r2SCAN+rVV10 run on anti-Th3P4-type La₄Bi₃, (100) slab, terminated by a half layer of Bi over 2 La finished: shift of the outer Bi atoms toward the vacuum, relative to the slab midplane = -0.14 Å
r²SCAN run on Ba₆Y₂W₃O₁₈ (R3̄m), (0001) slab, terminated by Ba over 3 O finished: shift of the outer Ba atoms toward the vacuum, relative to the slab midplane = -0.25 Å
r2SCAN+rVV10 run on Ba₂YGaTe₅ (Cmc2₁), (010) slab, terminated by YTe over Te finished: shift of the outer Te atoms toward the vacuum, relative to the slab midplane = 0.08 Å, shift of the outer Y atoms toward the vacuum, relative to the slab midplane = -0.41 Å
r²SCAN run on Ta₄MoC₄ (I4/m), (110) slab, terminated by a half layer of Mo over TaC finished: shift of the outer Mo atoms toward the vacuum, relative to the slab midplane = -0.28 Å
r²SCAN run on Er5NiPb3 (P63/mcm), (10-10) surface, ending in Pb over Er finished: shift of the outer Pb atoms toward the vacuum, relative to the slab midplane = -0.08 Å
r²SCAN run on monoclinic NiP2 (C2/c), (001) surface, ending in P over Ni finished: shift of the outer P atoms toward the vacuum, relative to the slab midplane = -0.17 Å
r²SCAN run on Mn₃Ni (P6₃/mmc), (0001) slab, terminated by Mn₃Ni over Mn₃Ni finished: shift of the outer Mn atoms toward the vacuum, relative to the slab midplane = 0.03 Å, shift of the outer Ni atoms toward the vacuum, relative to the slab midplane = -0.12 Å
r2SCAN+rVV10 run on C20H24N2O14Rb2 (P-1), (1-11) surface, ending in H (out of HO2) over half a plane of H, HO, HO, 2 O (out of HO2) and H finished: shift of the outer H atoms toward the vacuum, relative to the slab midplane = 0.20 Å
r2SCAN+rVV10 run on Ga4BiAs3 (P-43m), (100) surface, ending in half a plane of BiAs over 2 Ga finished: shift of the outer Bi atoms toward the vacuum, relative to the slab midplane = 0.26 Å, shift of the outer As atoms toward the vacuum, relative to the slab midplane = -0.08 Å
r²SCAN run on K₂PbCr₂O₈ (R3̄m), (011̄2) slab, terminated by O over K finished: shift of the outer O atoms toward the vacuum, relative to the slab midplane = 0.08 Å
r²SCAN run on Ba5LaO6 (C2/m), (131) surface, ending in O over Ba5LaO4 finished: shift of the outer O atoms toward the vacuum, relative to the slab midplane = -0.41 Å
r2SCAN+rVV10 run on ordered Mg₀.₄Cd₀.₂Zn₀.₄Se (Imm2), (100) slab, terminated by Mg₂CdZn₂Se₅ over Mg₂CdZn₂Se₅ finished: shift of the outer Cd atoms toward the vacuum, relative to the slab midplane = -0.45 Å, shift of the outer Mg atoms toward the vacuum, relative to the slab midplane = -0.38 Å, shift of the outer Zn atoms toward the vacuum, relative to the slab midplane = -0.52 Å